Computed values

Compound & Space group & System & Theory & Remark & Result \\
\hline
C12H15O2S4Sb & P-1 & - & r2SCAN+rVV10 & - & computed least direct gap 3.03 eV; computed band gap with spin-orbit coupling 3.03 eV \\
NaCuH3 & P-1 & - & DFT (r2SCAN) & - & distance to the next valence band 0.13 eV \\
44.9Nb2O5·33.3TiO2·21.7ZrO2 glass & - & - & r2SCAN+rVV10 & a learned potential made the glass & harmonic heat capacity (100 K) 0.204 J/(g K); harmonic heat capacity (150 K) 0.315 J/(g K); harmonic heat capacity (200 K) 0.400 J/(g K); harmonic heat capacity (250 K) 0.464 J/(g K); harmonic heat capacity (300 K) 0.512 J/(g K); harmonic heat capacity (400 K) 0.574 J/(g K) \\
CsNiI3 & P6_3/mmc & (10-11) face, terminated by Cs (out of CsI) over 2 I, Ni, 2 I, CsI and Ni, from the bulk band edges & hybrid DFT (HSE06) & - & surface electron affinity 2.59 eV \\
rhombohedral AgBiSe2 & R-3m & - & r2SCAN+SOC & The undoped crystal's own electrons and holes change the coefficient by 10 μV/K or more up to 10¹⁸ per cm³ at 300 K, up to 10¹⁹ at 600 K and up to 10²⁰ at 900 K, and the second set's often at heavier doping and lower temperature too. Those values hang on the gap, and on giving electrons and holes the same relaxation time. r2SCAN usually makes a gap too narrow. HSE06 gives these bands a gap of 0.38 eV & undoped Seebeck coefficient (300 K) 111 μV/K; undoped Seebeck coefficient (600 K) 117 μV/K; undoped Seebeck coefficient (900 K) 119 μV/K \\
NiRhP & P4/nmm & - & DFT (r2SCAN) & - & field gradient Vzz (P) -2.10 ×10²¹ V/m²; field gradient's asymmetry (P) 0.00 \\
tetragonal LiBO2 & - & fluorine on the oxygen site, growth conditions giving the lowest defect formation energy & r2SCAN with HSE06 band edges & further charges may be stable & formation energy with Fermi level in mid gap 1.70 eV \\
BaCaGa4O8 & Imm2 & - & DFT (r2SCAN) & - & rms displacement along one axis at 0 K (Ba) 0.040 Å; rms displacement along one axis at 0 K (Ca) 0.049 Å; rms displacement along one axis at 0 K (Ga) 0.038 Å; rms displacement along one axis at 0 K (O) 0.060 Å \\